DFT results

Ta4CN3 in R3m by r2SCAN meta-GGA -> cell volume (hexagonal axes, Z = 6) 520.8 Å³
orthorhombic Sc$_3$GaO in Cmcm by r2SCAN meta-GGA -> unit cell volume (Z = 4) 333.1 Å³, volume per atom 16.65 Å³
CaAu5Al in I-4m2 by r2SCAN meta-GGA -> volume of the conventional unit cell (14 atoms) 264.5 Å³, volume per atom 18.89 Å³
BaSrIr2Ge6 in Amm2 by r2SCAN meta-GGA -> conventional cell volume 415.5 Å³, number of formula units Z 2
PbCe8Cu2O20 in I41/a, no. 88 by r2SCAN meta-GGA -> volume of the unit cell (Z = 4) 1629 Å³
orthorhombic In$_3$AsSb$_2$ in Cmc2$_1$ by DFT (PBE) -> volume of the unit cell 668.5 Å³, number of atoms in the cell 24
IrAuIn2 in Pmmm by r²SCAN+SOC -> cell volume 72.80 Å³, number of formula units Z 1
cubic YbPt$_4$Hg in F$\bar{4}$3m by r2SCAN meta-GGA -> unit cell volume 433.0 Å³, number of formula units Z 4, volume per atom 18.04 Å³